Crystal  Space group  Theory  Unit cell volume [Å³]  Number of formula units Z  Volume per atom [Å³]
W5TiN6  P-31m  DFT-r2SCAN  119.4  1  9.952